Compound; Symmetry; Functional; Result
Ti2TaZn2; I4/mmm; DFT (r2SCAN); mean spins with what they induce (Ti) 0.60 μB
Hf3Mn2Au; P4/mmm; DFT (r2SCAN); mean spins with what they induce (Mn) 2.06 μB